Simulation summary

| Crystal | Symmetry | System | Theory | Remark | Result |
|---|---|---|---|---|---|
| Li4Mo3S5 | P-1 | - | r2SCAN | - | energy of formation -1.14 eV/atom |
| Ta2VMn3 | P63/mmc | - | r2SCAN | doubtful | calculated band gap 0.00 eV |
| KH₂S₄ | #1 | - | r2SCAN+rVV10 | - | volume 21.1 Å³/atom |
| Al₁₁O₁₅N | #1 | native nitrogen interstitial (Nᵢ) | r2SCAN with HSE06 band edges | further charges may be stable | transition level above valence band (0/-1) 3.48 eV; transition level below conduction band (0/-1) 2.47 eV |
| delta-CdI₂O₆ | - | - | r2SCAN+rVV10 | - | elastic constant (C11) 69.3 GPa; elastic constant (C12) 37.8 GPa; elastic constant (C13) 29.3 GPa; elastic constant (C22) 65.4 GPa; elastic constant (C23) 35.5 GPa; elastic constant (C33) 66.4 GPa |
| orthorhombic scandium digermanide (010) deposited on hexagonal aluminum diboride (10-12) | - | - | r2SCAN+rVV10 | - | work of separation 2.26 J/m²; shortest distance across 2.20 Å; contact potential 1.21 eV |
| Na2CaCeBr8 | P2/m | - | r2SCAN+rVV10 | - | energy of formation -1.87 eV/atom |
| GeBrF | Pna21 | - | r2SCAN | - | density 3.82 g/cm³; energy above competing phases 25 meV/atom; cohesive energy 3.39 eV/atom |
| Ga₁₂Rh₆Ba | #166 | - | r2SCAN | - | elastic constant (C11) 167 GPa; elastic constant (C12) 73.6 GPa; elastic constant (C13) 81.8 GPa; elastic constant (C33) 196 GPa; elastic constant (C44) 49.4 GPa; elastic constant (C14) -12.8 GPa |
| MoSi2-type AlCr₂ | - | - | PET-OMat-S (machine-learned potential) | - | lowest optical phonon at the zone centre (negative if imaginary) 224.1 cm⁻¹ |
| AgRb₃O₂ | #72 | - | PBEsol | - | lowest optical phonon at the zone centre (negative if imaginary) 12.94 cm⁻¹; mean electronic relative permittivity 3.772; long-wavelength refractive index (mean over directions) 1.942 |
| Cu₃PtNi₂ | #166 | - | r2SCAN | - | states at Fermi level with spin-orbit coupling 0.71 per eV per atom; cohesive energy with spin-orbit coupling 4.36 eV/atom |
| C₂₂H₃₄Al₂N₂ | #2 | - | r2SCAN+rVV10 | - | distance to the next valence band 0.00 eV |
| Lu₂Ge₂O₇ | #2 | germanium vacancy (VGe), lattice site 2i, frac. coords [0.3, 0.33, 0.73] | r2SCAN with HSE06 band edges | further charges may be stable | zero phonon line (electron capture at charge 0) 2.73 eV; classical barrier to nonradiative capture (electron capture at charge 0) 0.01 eV |
| MnKRbCl₆ | #149 | - | r2SCAN+U+rVV10 | - | magnetisation 0.12 T |
| UAgBa₃S₆ | #167 | - | r2SCAN+rVV10 | - | shear modulus 17.4 GPa; Young's modulus 46.7 GPa; Poisson ratio 0.34; density 5.28 g/cm³; hydrostatic bulk modulus 49.5 GPa; universal anisotropy index 1.5 |